First-principles data

At the r2SCAN meta-GGA level, MnV$_{4}$W [F$\bar{4}$3m] shows a unit-cell volume (24 atoms) of 333.6 Å³.

At the rev-vdW-DF2 level, AgBi(CO$_{3}$)$_{2}$ [R3m] shows a unit-cell volume (hexagonal axes, Z = 3) of 359.1 Å³.

According to r2SCAN meta-GGA, CaMg$_{4}$Pd [Cmcm] has a unit-cell volume of 565.7 Å³ and a number of formula units Z of 4.

At the r2SCAN meta-GGA level, Pb$_{4}$BiSbBr$_{2}$ [P2/m] shows a unit-cell volume of 275.5 Å³, a number of formula units Z of 1 and a volume per atom of 34.43 Å³.

At the MACE-MPA-0+D3(BJ) (machine-learned potential) level, MgPbHfTiO$_{6}$ [F$\bar{4}$3m] shows a unit-cell volume of 507.1 Å³ and a number of formula units Z of 4.

At the r2SCAN meta-GGA level, SrHo2O4 [Pnma] shows a unit-cell volume (28 atoms) of 402.6 Å³.

According to PBE+U, K$_{2}$CoFeF$_{7}$ [Imma] has a unit-cell volume (Z = 4) of 665.3 Å³.

At the r²SCAN+rVV10 level, KSe$_{2}$ [I4/mcm] shows a unit-cell volume of 363.4 Å³ and a number of atoms in the cell of 12.

According to HSE06 hybrid DFT, RbKSn$_{2}$O$_{3}$ [R$\bar{3}$m] has a unit-cell volume (hexagonal axes) of 478.4 Å³, a number of formula units Z of 3 and a volume per atom of 22.78 Å³.

According to DFT (PBEsol), YCr$_{2}$Si$_{2}$ [I4/mmm] has a unit-cell volume (10 atoms) of 157.5 Å³.

At the r2SCAN meta-GGA level, Sm4Ge3S12 [R3c] shows a unit-cell volume (hexagonal axes) of 2550 Å³ and a number of formula units Z of 6.

According to PET-OMAD-S (machine-learned potential), InGa$_{2}$N$_{3}$ [Cm] has a unit-cell volume (Z = 4) of 305.2 Å³.

According to HSE06+D3(BJ), LuTaS4 [P2/m] has a unit-cell volume of 126.3 Å³, a number of formula units Z of 1 and a volume per atom of 21.04 Å³.

At the r²SCAN+rVV10 level, TiOsS$_{2}$I$_{2}$ [Imm2] shows a unit-cell volume (Z = 4) of 571.7 Å³ and a volume per atom of 23.82 Å³.

At the r2SCAN meta-GGA level, MgGeAs$_{2}$ [Pna2$_{1}$] shows a unit-cell volume (Z = 4) of 395.8 Å³.

According to r2SCAN meta-GGA, CaLaPd$_{2}$As$_{2}$ [P$\bar{3}$m1] has a unit-cell volume of 131.6 Å³ and a number of atoms in the cell of 6.